orthorhombic ordered Ba₀.₂₅Sr₀.₇₅O (space group Cmmm), substitutional La on the Sr site, Wyckoff position 2b at (0.5, 0, 0) by r2SCAN with HSE06 band edges → transition level above valence band (+1/0) 4.16 eV, transition level below conduction band (+1/0) 0.01 eV
tetragonal ordered ZnTe₀.₅Se₀.₅ (space group P4̄m2), substitutional Ni on the Zn site by r2SCAN+rVV10 with HSE06 band edges → transition level above valence band (0/-1) 1.44 eV, transition level below conduction band (0/-1) 0.55 eV
hexagonal molybdenum sulfide selenide (space group P6̄m2), substitutional Nb on the Mo site, on the 1a site, fractional coordinates 0, 0, 0 by r2SCAN+rVV10 with HSE06 band edges (remark: further charges may be stable) → transition level above valence band (0/-1) 0.08 eV, transition level below conduction band (0/-1) 0.91 eV
tetragonal ordered CdTe₀.₅Se₀.₅ (space group P4̄m2), substitutional N on the Se site by HSE → transition level above valence band (0/-1) 0.06 eV, transition level below conduction band (0/-1) 1.29 eV
monoclinic IGZO (space group P2/m), complex of a missing O atom and substitutional Si on the Ga site, ordered alloy by r²SCAN → transition level above valence band (+3/+1) 1.20 eV
ZnGaAsS (space group R3m), Al on Zn's site by HSE → transition level above valence band (+1/0) 1.90 eV, transition level below conduction band (+1/0) 0.02 eV
rhombohedral BiAlO₃ (space group R3c), substitutional Sn on the Bi site by HSE → transition level above valence band (+1/-1) 2.32 eV, transition level below conduction band (+1/-1) 1.82 eV
K2AgSb3O9 (space group Pn-3), Ba on K's site by HSE → transition level above valence band (+1/0) 2.86 eV, transition level below conduction band (+1/0) 0.05 eV
CaGa2O4 (space group Pna21), Pr on Ca's site, site 4a at 0.11 0.0 0 by r2SCAN with HSE06 band edges (remark: 4f levels left out) → transition level above valence band (+1/0) 4.83 eV, transition level below conduction band (+1/0) 0.04 eV
BaCu2Se2 (space group Pnma), interstitial Cu by HSE → transition level above valence band (+1/0) 1.65 eV, transition level below conduction band (+1/0) 0.03 eV
pseudowollastonite-type BaGeO3 (space group C2/c), interstitial O by r2SCAN with HSE06 band edges → transition level above valence band (+1/0) 1.29 eV, transition level below conduction band (+1/0) 4.13 eV, transition level above valence band (0/-2) 2.71 eV, transition level below conduction band (0/-2) 2.71 eV
orthorhombic La₄SiO₈ (space group Pnma), missing La atom, on the 4c site with fractional coordinates (0.22, 0.25, 0.03) by HSE → transition level above valence band (+1/0) 0.98 eV, transition level below conduction band (+1/0) 4.72 eV
tetragonal copper indium telluride (space group I4̄2d), missing Cu atom by HSE → transition level above valence band (0/-1) 0.04 eV, transition level below conduction band (0/-1) 0.98 eV
orthorhombic K₂LiAlP₂ (space group Ibam), missing Al atom by r2SCAN with HSE06 band edges (remark: further charges may be stable) → transition level above valence band (-2/-3) 1.70 eV, transition level below conduction band (-2/-3) 0.94 eV
NaCl-type rubidium hydride, missing H atom by r2SCAN+rVV10 with HSE06 band edges → transition level above valence band (+1/0) 2.40 eV, transition level below conduction band (+1/0) 1.51 eV
zinc-blende InP (space group F-43m), N on P's site next to a vacancy of In by r²SCAN (remark: the host may rearrange around N_P–v_In(+5); N_P–v_In(+3) can rearrange into a lower defect; the host may rearrange around N_P–v_In(+3); N_P–v_In can rearrange into a lower defect; at or just beyond a band edge in HSE06) → transition level above valence band (+5/+3) -0.32 eV
orthorhombic magnesium tantalate (space group Pbcn), H at an interstitial site by r2SCAN with HSE06 band edges → transition level above valence band (+1/0) 4.59 eV, transition level below conduction band (+1/0) 1.17 eV
monoclinic hafnium oxide (space group P2₁/c), complex of Cu at an interstitial site and substitutional S on the O site by r²SCAN (remark: the host may rearrange around S_O–Cu_i(+8); S_O–Cu_i(+8) may not be converged; S_O–Cu_i(+7) may not be converged; the host may rearrange around S_O–Cu_i(+7); a level of S_O–Cu_i may be missing) → transition level above valence band (+8/+7) -0.28 eV
α-alumina, complex of substitutional Si on the Al site and substitutional C on the Al site by HSE → transition level above valence band (0/-1) 5.59 eV, transition level below conduction band (0/-1) 2.51 eV
tetragonal Cu₂MgO₄ (space group I4₁/a), Cu self-interstitial by r2SCAN with HSE06 band edges (remark: further charges may be stable) → transition level above valence band (+3/+2) 0.39 eV, transition level below conduction band (+3/+2) 1.73 eV, transition level above valence band (+2/+1) 1.28 eV, transition level below conduction band (+2/+1) 0.83 eV
tetragonal ordered Hg₀.₂₅Cd₀.₇₅Te (space group P4̄m2), substitutional Li on the Hg site by r2SCAN+rVV10 with HSE06 band edges → transition level above valence band (0/-1) 0.03 eV, transition level below conduction band (0/-1) 1.08 eV
chalcopyrite CdSiAs2 (space group I-42d), Cd on As's site by DD-RSH-CAM → transition level above valence band (+1/0) 1.03 eV, transition level below conduction band (+1/0) 0.48 eV, transition level above valence band (0/-1) 1.19 eV, transition level below conduction band (0/-1) 0.32 eV
orthorhombic zirconium pyrophosphate (space group Pnnm), substitutional Sc on the Zr site by r2SCAN with HSE06 band edges (remark: further charges may be stable; The perfect crystal gains by a distortion that a defect or a carrier set off in another calculation, so it is probably unstable at 0 K, and these numbers are for the undistorted form) → transition level above valence band (0/-1) 1.71 eV, transition level below conduction band (0/-1) 4.36 eV
bixbyite indium oxide (space group Ia3̄), complex of substitutional Sn on the In site and substitutional C on the O site by r²SCAN (remark: C_O–Sn_In(+7) has rearranged away from the named sites; C_O–Sn_In(+7) may not be converged; C_O–Sn_In(+5) may not be converged) → transition level above valence band (+7/+5) -0.34 eV